First-principles data

We ran r2SCAN on Na5BiO5 [C2/m] and found that its energy spacing of the two uppermost valence bands is 0.00 eV.
We ran r2SCAN on As4 Ga4 S1 Zn1 [R3m, No. 160] and found that its maximum phonon frequency is 360 cm⁻¹, its highest zone-centre LO frequency is 360 cm⁻¹, its average phonon frequency is 186 cm⁻¹, its first-moment Debye temperature is 356 K, its maximum phonon gap is 32 cm⁻¹ and its zero-point vibrational energy (ZPVE) is 34.5 meV per atom.